[r2SCAN with HSE06 band edges] Sn2MgO3 (Pnma), Cl(O), site 4c at 0.04 0.25 0.27, in the growth that favours it most (remark: further charges may be stable): midgap formation energy = 1.28 eV
[r2SCAN+U] orthorhombic perovskite CoTbO3: highest infrared-active longitudinal optical mode frequency = 691 cm-1
[r2SCAN+rVV10] In2TeSe4 (P-1): calculated band-gap energy = 0.2 eV
[r²SCAN] LiSb3O4Cl2 (Amm2): modulus of elasticity in shear = 27 GPa, Young's modulus = 70 GPa
[r2SCAN+rVV10 and r2SCAN] Ag2GeTeS2 (Imm2) (remark: signs depend on the cell's orientation): piezo constant e15 = -0.09 C/m², piezo constant e24 = 0.32 C/m², piezo constant e31 = -0.20 C/m², piezo constant e32 = 0.32 C/m², piezo constant e33 = 0.14 C/m²
[r2SCAN+rVV10] PmNd2Tl3Se6 (C2/m): nearest-neighbour Pm–Se distance = 2.94 Å, nearest-neighbour Nd–Se distance = 2.96 Å, nearest-neighbour Tl–Se distance = 3.30 Å
[r²SCAN] Ag2GeF6 (P2_1/c): static dielectric constant ε0 = 6
[revTPSS] Sn2Mo5V (P-4m2): calculated band-gap energy = 0.0 eV